cubic perovskite CoF₃Rb by HSEsol => cell volume 67.95 Å³, number of atoms in the cell 5
Ba₂GaInO₅ (No. 8) by DFT (r2SCAN) => cell volume 291.0 Å³, number of atoms in the cell 18, volume per atom 16.17 Å³
Si₄TiV₂Zr (No. 6) by DFT (PBEsol) => cell volume (8 atoms) 115.6 Å³, volume per atom 14.45 Å³
In₂NP (No. 156) by rev-vdW-DF2 => cell volume 82.56 Å³, number of formula units Z 1, volume per atom 20.64 Å³
BaCaLaNbO₆ (No. 8) by hybrid DFT (HSE06) => cell volume 301.7 Å³, number of formula units Z 2
As₄BiS₄Sb₃ (No. 8) by rev-vdW-DF2 => cell volume (Z = 2) 602.6 Å³
O₄V₃ (No. 139) by N12 (remark: doubtful) => cell volume 128.0 Å³, number of atoms in the cell 14, volume per atom 9.142 Å³
C₃H₁₀CdCl₃N (No. 62) by r²SCAN+rVV10 => cell volume 828.0 Å³, number of formula units Z 4